Q: What does r2SCAN give for calcium tantalum oxide (CaTa2O6) (space group Pm-3, cubic) (remark: has imaginary modes)?
A: The ε_∞ is 4.90, the RI is 2.21, the Δn is 0.000, the optical reflectivity at photon energies below E_g is 0.143, the electronic polarizability α_e is 15.9 Å³ per formula unit and the highest longitudinal-optic (LO) polar mode frequency is 889 cm⁻¹.